DFT results

According to RPBE, a (01-12) slab of rhombohedral tricalcium uranate [R-3] has an adsorption energy of H by RPBE of -0.35 eV.
At the RPBE level, tetragonal GeNi₂PPr [P4/nmm] shows an adsorption energy of H by RPBE of -0.57 eV, an adsorption energy of CH3 by RPBE of 0.57 eV and an adsorption energy of H less that of CH3 by RPBE of -1.14 eV.
According to RPBE, a (110) slab of tetragonal Au₄U [I4/m] has an adsorption energy of H by RPBE of 0.23 eV, an adsorption energy of OH by RPBE of -0.43 eV and an adsorption energy of H less that of OH by RPBE of 0.66 eV.
According to RPBE, the (001) surface of UAl2Si [P4/mmm] has an adsorption energy of H by RPBE of -0.05 eV.